Ba3SrCo2Pd2N2 (Fmmm) by PBEsol -> volume of the unit cell (40 atoms) 856.1 Å³
iron oxybromide (FeOBr) (Pmmn) by r2SCAN+U+rVV10 -> volume of the unit cell 108.2 Å³, number of atoms in the cell 6, volume per atom 18.03 Å³
Co2FeAl (Fm-3m) by SevenNet-0 (machine-learned potential) -> volume of the unit cell 185.6 Å³, number of atoms in the cell 16
ordered Mg$_{0.5}$Zn$_{0.5}$S$_{0.75}$Te$_{0.25}$ (R3m) by PBEsol -> volume of the unit cell (hexagonal axes) 553.5 Å³, number of atoms in the cell 24
NaLi$_{5}$H$_{4}$At$_{2}$ (C222) by r2SCAN+D3(BJ)-ATM -> volume of the unit cell 376.1 Å³, number of formula units Z 2, volume per atom 15.67 Å³
YScBrCl$_{2}$ (C2/m) by r2SCAN+rVV10 -> volume of the unit cell (Z = 4) 537.4 Å³
karrooite (magnesium dititanate) (Cmcm) by rigid-ion Morse (force field) -> volume of the unit cell 372.8 Å³, number of formula units Z 4, volume per atom 11.65 Å³
potassium niobate (KNbO$_{3}$) (R-3) by MACE-MPA-0 (machine-learned potential) -> volume of the unit cell (hexagonal axes) 478.3 Å³, number of atoms in the cell 30
Tm2AsS (R-3m) by r²SCAN -> volume of the unit cell (hexagonal axes) 258.8 Å³, number of atoms in the cell 12
Sr2LaTaAs4 (C2/m) by PET-MAD-S 1.6 (machine-learned potential) -> volume of the unit cell (Z = 2) 421.2 Å³
ZrVC$_{2}$ (R-3m) by PBEsol -> volume of the unit cell (hexagonal axes, 12 atoms) 127.6 Å³
Mn$_{4}$Co$_{8}$Zn$_{3}$In (Pm-3m) by PBEsol -> volume of the unit cell (Z = 1) 183.0 Å³, volume per atom 11.44 Å³
InAsSe (Pnma) by r²SCAN -> volume of the unit cell (12 atoms) 339.4 Å³